Computed values

## TeSe3O in P1
r2SCAN+rVV10 results
electron effective mass at 5° from the b axis: 0.77 m_0
effective mass of electrons at an angle of 21° to the crystallographic a axis: 1.7 m_0
electron mass 13° off the [101] direction: 2.8 m_0

## Nb0.75Cr0.25B2 in P6/mmm, random alloy
r2SCAN results
atomic volume: 9.0 A^3/atom

## Nb2CoIrSn2 in Pm
r2SCAN results
energy above the convex hull: 20 meV/atom
E_coh: 5.66 eV/atom
density ρ: 9.99 g/cm³
ΔEf with SOC: -0.454 eV/atom

## K2AgSb3O9 in Pn-3, Si substituting for Sb
HSE06 results
remark: further charges may be stable
(0/1−) charge transition level above the VBM: 1.03 eV
(0/1−) charge transition level below the CBM: 1.88 eV

## AuBe5-type ZrNi5 in F-43m
r2SCAN results
1D u_rms(Zr) at 0 K: 0.035 Å
1D u_rms(Ni) at 0 K: 0.042 Å

## NbPd2 in Immm
WC results
calculated energy gap: 0.00 eV

## Ba8ZnGe2 in C2/m
r2SCAN results
maximum spin moment within an atomic sphere: 0.25 μ_B

## iron sesquioxide in P63/mmc
r2SCAN+U results
spontaneous magnetization: 0.00 T
energy gain of the FM state over the most stable alternative spin configuration: -203.3 meV per magnetic atom
experiment: Fe2O3 (maghemite): saturation magnetisation = 0.478 T (300 K)

## Sr3Cu2Sb4 in C2/m
r2SCAN+rVV10 results
Re(ε) at 633 nm: 2.6
imaginary part of the dielectric constant at a wavelength of 633 nm: 14

## AcIO4 in P21/c
r2SCAN results
mean atoms-in-molecules (AIM) charge on Ac: 2.36 e
mean atoms-in-molecules (AIM) charge on I: 2.67 e
mean atoms-in-molecules (AIM) charge on O: -1.26 e

## BaCaCu in P4/nmm
HSE06 results
bulk modulus K: 19 GPa

## (010)-oriented CePt surface in Cmcm, outermost layer Ce, subsurface Pt
r2SCAN results
Ce magnetic moment (topmost sites, within atomic spheres): 1.09 μ_B

## (100)-oriented Ti5AlSb2 surface in I4/mcm, outermost layer Ti, subsurface Sb
r2SCAN results
surface energy γ: 1.58 J m-2

## rhombohedral NaRhO2 (10-11)/monoclinic gallium(III) sulfide (010) junction
r2SCAN+rVV10 with HSE06 band edges results
VBM of NaRhO2 relative to Ga2S3: 0.16 eV
CBM of NaRhO2 relative to Ga2S3: 0.43 eV

## pyrochlore Y2Ti2O7 in Fd-3m
r2SCAN results
principal EFG component Vzz at the Y site: -13.3 ×10²¹ V/m²
(Vxx − Vyy)/Vzz at the Y site: 0.00
principal EFG component Vzz at the Ti site: 4.35 ×10²¹ V/m²
(Vxx − Vyy)/Vzz at the Ti site: 0.00
magnitude of the Ti quadrupole coupling constant: 26.0 MHz
frequency of the uppermost Ti NQR line: 5.57 MHz

## calcite-type aluminium orthoborate in R-3c
r2SCAN results
density ρ: 3.61 g/cm³
energy above the convex hull of competing phases: 2 meV/atom
E_coh: 6.60 eV/atom